Calculated properties

## monoclinic Ti2Se3 (space group P21/m)
MACE-MPA-0 (machine-learned potential) results
unit cell volume: 207.6 Å³
number of formula units Z: 2

## MgGeN2 (space group P3m1)
RPBE results
unit cell volume (Z = 1): 51.64 Å³
volume per atom: 12.91 Å³

## orthorhombic Hf2Co4MgZn (space group Amm2)
PET-OMat-S (machine-learned potential) results
conventional cell volume: 224.1 Å³
number of formula units Z: 2

## tetragonal MnTi2O4 (space group P41)
r²SCAN+U+rVV10 results
cell volume V: 321.7 Å³
number of formula units Z: 4

## monoclinic ordered Sr0.5Ca0.5PbTe0.5Se0.5S (space group Pm)
DFT-HSE06 results
unit cell volume: 233.7 Å³
number of atoms in the cell: 8
volume per atom: 29.22 Å³

## Y4HfN5 (space group R-3m)
DFT-r2SCAN results
unit cell volume (hexagonal axes): 417.0 Å³
number of atoms in the cell: 30

## CuPt-type PtAg
DFT-PBEsol results
volume of the conventional unit cell (hexagonal axes, 6 atoms): 93.69 Å³
volume per atom: 15.61 Å³

## monoclinic Hg4SSe3 (space group Pm)
r²SCAN-L results
unit cell volume: 236.4 Å³
number of formula units Z: 1
volume per atom: 29.55 Å³

## hexagonal barium diselenide (space group P63/mmc)
HSE06+D3 results
cell volume: 225.9 Å³
number of atoms in the cell: 6

## Ge2N2S (space group Cmc21)
SevenNet-0 (machine-learned potential) results
unit cell volume (Z = 4): 322.7 Å³
volume per atom: 16.13 Å³

## hexagonal Mg10InPb (space group P-62m)
PET-OMat-S (machine-learned potential) results
volume of the conventional unit cell (12 atoms): 282.2 Å³

## monoclinic ordered Sn0.5Ge0.5S0.5Se1.5 (space group Cm)
PET-OMAD-S+D3(BJ) (machine-learned potential) results
unit cell volume (12 atoms): 254.9 Å³

## orthorhombic Nb11V (space group Cmmm)
HSE12s results
remark: doubtful: it relaxed to a cell whose proportions differ from the given one's by over 8%
cell volume (24 atoms): 419.4 Å³

## tetragonal La16RhSi11 (space group P-4)
DFT-r2SCAN results
unit-cell volume: 808.6 Å³
number of atoms in the cell: 28

## orthorhombic InGa2Sb3N6 (space group Amm2)
PET-OMat-S (machine-learned potential) results
conventional cell volume (Z = 2): 382.9 Å³

## orthorhombic Ag2SnSe2S (space group Cmc21)
r²SCAN+rVV10 results
cell volume (Z = 4): 625.9 Å³
volume per atom: 26.08 Å³

## rhombohedral LiCu3Se3 (space group R-3m)
r²SCAN+rVV10 results
volume of the conventional unit cell (hexagonal axes): 752.6 Å³
number of formula units Z: 6

## YCoB2O6 (space group P21/c)
r²SCAN+U results
unit cell volume (Z = 4): 354.8 Å³
volume per atom: 8.870 Å³

## tetragonal indium bismuthide (space group P4/nmm)
DFT (LDA) results
unit cell volume (4 atoms): 113.4 Å³
volume per atom: 28.36 Å³

## ZnO (space group F-43m)
DFT-r2SCAN results
conventional cell volume (8 atoms): 94.40 Å³
volume per atom: 11.80 Å³

## triclinic BaFeTe3 (space group P1)
DFT-r2SCAN results
unit-cell volume: 2401 Å³
number of atoms in the cell: 70
volume per atom: 34.30 Å³

## orthorhombic La3YSn2 (space group Ibam)
DFT-r2SCAN results
unit-cell volume: 804.7 Å³
number of formula units Z: 4

## cubic Ba2YAuO6 (space group Fm-3m)
optPBE-vdW results
volume of the conventional unit cell: 607.6 Å³
number of formula units Z: 4

## YRh2 (space group Fd-3m)
DFT-PBE results
cell volume V (Z = 8): 429.8 Å³

## tetragonal SrPbSn2O6 (space group I-42m)
DFT-PBEsol results
unit cell volume: 267.3 Å³
number of atoms in the cell: 20
volume per atom: 13.37 Å³

## tetragonal Sr2Pd2Pt2P3 (space group I-4m2)
DFT-r2SCAN results
cell volume (18 atoms): 340.6 Å³

## monoclinic LuS2 (space group P21/c)
DFT-PBEsol results
unit cell volume: 220.4 Å³
number of atoms in the cell: 12
volume per atom: 18.36 Å³

## trigonal Ta2NbC3 (space group P-3m1)
WC results
conventional cell volume: 66.30 Å³
number of atoms in the cell: 6

## Cs2CoO3 (space group C2/m)
DFT-r2SCAN results
unit cell volume: 530.6 Å³
number of atoms in the cell: 24
volume per atom: 22.11 Å³

## trigonal ZrPtSe4 (space group P-3m1)
PBE+D3(BJ) results
unit cell volume (Z = 1): 133.5 Å³

## trigonal KGaPaBr6 (space group P-31c)
r²SCAN+rVV10 results
cell volume V: 668.0 Å³
number of atoms in the cell: 18

## monoclinic Ba7Fe8CrAs16O44 (space group Pm)
r²SCAN+U results
unit cell volume: 1224 Å³
number of atoms in the cell: 76